DFT results

[r2SCAN meta-GGA] Ta2VRu3 (Cmmm): energy above hull (E_hull) = 99 meV per atom, atomisation energy per atom = 6.89 eV/atom, DOS(EF) = 0.89 per eV per atom, bare Sommerfeld coefficient = 12.54 mJ/(mol K²), density = 13.21 g/cm3, formation energy per atom including spin-orbit coupling = -0.313 eV/atom
[r2SCAN meta-GGA] MnSn4 (I4/mmm): energy above hull (E_hull) = 70 meV per atom, atomisation energy per atom = 3.21 eV/atom, DOS(EF) = 0.40 per eV per atom, bare Sommerfeld coefficient = 4.75 mJ/(mol K²), density = 6.87 g/cm3, formation energy per atom including spin-orbit coupling = 0.051 eV/atom
[r2SCAN meta-GGA] La3Co2B2N3 (I4/mmm): energy above hull (E_hull) = 23 meV per atom, atomisation energy per atom = 5.88 eV/atom, DOS(EF) = 0.23 per eV per atom, bare Sommerfeld coefficient = 5.4 mJ/(mol K²), density = 7.14 g/cm3
[r2SCAN+rVV10] Sr2Rh3AgBi4 (P-4m2): energy above hull (E_hull) = 81 meV per atom, atomisation energy per atom = 3.89 eV/atom, DOS(EF) = 0.66 per eV per atom, bare Sommerfeld coefficient = 15.6 mJ/(mol K²), density = 9.63 g/cm3, formation energy per atom including spin-orbit coupling = -0.376 eV/atom